At the PBEsol level, tetragonal MgTh₂Si₂ (P4/mbm, #127) (wavelength: 633, thickness: 10) shows a smallest eigenvalue of the plasma frequency tensor of 3.17 eV, a plasma frequency anisotropy ωp,mid/ωp,max along the principal axes of 0.74, a reflectance R at λ = 633 nm of 59 %, a negative of the ratio of the real to the imaginary part of the permittivity at 633 nm of 0.01, a lightness index L* of 81 and a CIELAB a* of 1.
According to PBE, CsCl-type PdCa (Pm3̄m, #221) (wavelength: 250, thickness: 10) has a smallest eigenvalue of the plasma frequency tensor of 4.68 eV, a reflectance R at λ = 250 nm of 27 %, a negative of the ratio of the real to the imaginary part of the permittivity at 250 nm of 0.00, a lightness index L* of 81, a CIELAB a* of 7 and a b* (yellowness/blueness) of 11.
At the PBEsol level, SrSb2Te (P4/mmm) (wavelength: 532, thickness: 10) shows a smallest eigenvalue of the plasma frequency tensor of 6.61 eV, a reflectance R at λ = 532 nm of 75 %, a negative of the ratio of the real to the imaginary part of the permittivity at 532 nm of 1.38, a lightness index L* of 90, a CIELAB a* of 0.00 and a b* (yellowness/blueness) of 7.
At the r²SCAN+rVV10 level, Ruddlesden-Popper MoSr₂O₄ shows a smallest eigenvalue of the plasma frequency tensor of 0.21 eV, a planar-surface αs of 65 %, a negative of the ratio of the real to the imaginary part of the permittivity at 633 nm of 0.00 and a reflectance R at λ = 633 nm of 28 %.
According to r2SCAN, tetragonal BiSrI (I4/mmm, #139) has a smallest eigenvalue of the plasma frequency tensor of 0.33 eV, a planar-surface αs of 42 %, a negative of the ratio of the real to the imaginary part of the permittivity at 633 nm of 0.61, a reflectance R at λ = 633 nm of 69 %, a luminous transmittance in daylight (10 nm film) of 87 % and a polarised reflectance contrast ΔR at 633 nm of 65 points.
According to PBEsol, Mg4Pt5ZnGe5 (I-4) (wavelength: 633, thickness: 10) has a smallest eigenvalue of the plasma frequency tensor of 6.03 eV, a plasma frequency anisotropy ωp,mid/ωp,max along the principal axes of 0.98, a reflectance R at λ = 633 nm of 81 %, a negative of the ratio of the real to the imaginary part of the permittivity at 633 nm of 2.28, a lightness index L* of 85 and a CIELAB a* of 1.
According to r²SCAN+D4, LuGeTe4 (Cmcm) has a smallest eigenvalue of the plasma frequency tensor of 0.23 eV, a negative of the ratio of the real to the imaginary part of the permittivity at 633 nm of 0.00, a reflectance R at λ = 633 nm of 44 %, a planar-surface αs of 49 % and a light transmittance τv for a 10-nm-thick layer of 70 %.
According to r²SCAN+rVV10, rhombohedral Nb₃Tl₂S₆ (R32, #155) has a smallest eigenvalue of the plasma frequency tensor of 0.21 eV, a planar-surface αs of 66 %, a negative of the ratio of the real to the imaginary part of the permittivity at 633 nm of 0.00 and a reflectance R at λ = 633 nm of 27 %.